DFT results

Q: What does GW (G0W0 from r2SCAN) give for CaLaMgTaO6 (Pc, no. 7)?
A: The quasiparticle renormalization factor Z at the VBM is 0.77 and the QP weight at the CBM is 0.81.

Q: What does GW (G0W0 from r2SCAN) give for γ-copper divanadate?
A: The quasiparticle renormalization factor Z at the VBM is 0.68 and the QP weight at the CBM is 0.65.